Simulation summary

At the r2SCAN+rVV10 level, the (213) surface plane of PbTe<sub>2</sub> (lead telluride) (I4/mcm) shows a vacuum work function of 4.9 eV. According to r2SCAN, the (101) surface plane of Tc-Mn-Os compound TcMn<sub>2</sub>Os (P4/mmm) has a vacuum work function of 4.3 eV. According to PBEsol, a (100) slab of V-Mo compound V<sub>6</sub>Mo (~9 Å thick ({332} of the parent cubic lattice), outermost V replaced by Ta) has a vacuum work function of 3.8 eV. At the r2SCAN level, the (100) surface plane of Mo<sub>2</sub>FeB<sub>2</sub> (molybdenum iron boride) (P4/mbm) (B termination above Mo) shows a vacuum work function of 4.5 eV. At the r2SCAN level, the (0001) surface of hcp Co (P63/mmc) shows a vacuum work function of 5.0 eV. Measurements on it find a work function of 5.2 eV (single crystal, (0001) face, angle-resolved photoemission). According to r2SCAN, the (11-20) surface plane of Au-Tl compound Au<sub>7</sub>Tl<sub>2</sub> (R-3m) has a vacuum work function of 4.2 eV. According to r2SCAN, the (211) surface plane of Ca<sub>3</sub>Ir<sub>4</sub>Ge<sub>4</sub> (calcium iridium germanide) (I-43m) (IrGe (out of CaIrGe) termination above 2 Ir) has a vacuum work function of 4.3 eV. At the r2SCAN level, the (001) surface plane of Rh-Pt compound Rh<sub>5</sub>Pt<sub>2</sub> (I4/mmm) shows a vacuum work function of 5.6 eV. According to r2SCAN, the (100) surface plane of MnPd<sub>5</sub>S (manganese palladium sulfide) (P4/mmm) (half a layer of MnPd<sub>2</sub> termination above Pd<sub>3</sub>S) has a vacuum work function of 4.6 eV. At the r2SCAN+rVV10 level, the (001) surface plane of YCI (C2/m) (I termination above Y) shows a vacuum work function of 4.4 eV. At the r2SCAN+rVV10 level, the (01-12) surface plane of Fe<sub>12</sub>As<sub>5</sub> (iron arsenide) (R32) shows a vacuum work function of 4.2 eV. According to r2SCAN, the (001) surface plane of Y<sub>3</sub>MnB<sub>7</sub> (yttrium manganese boride) (Cmcm) (B termination above B and YMnB) has a vacuum work function of 4.1 eV. According to r2SCAN, the (30-31) surface plane of Li-Hg compound LiHg<sub>3</sub> (P6<sub>3</sub>/mmc) has a vacuum work function of 4.0 eV. According to r2SCAN, the (100) surface plane of B19 MoRh (MoRh termination above MoRh) has a vacuum work function of 4.7 eV. At the r2SCAN level, the (101) surface plane of ZrCoGe (zirconium cobalt germanide) (Pnma) shows a vacuum work function of 3.5 eV. According to MS-PBEl, the (10-10) surface plane of Mg-Pt-Ag compound Mg<sub>6</sub>PtAg<sub>2</sub> (P-3m1) (4.1 Å thick film) (remark: doubtful) has a vacuum work function of 3.3 eV.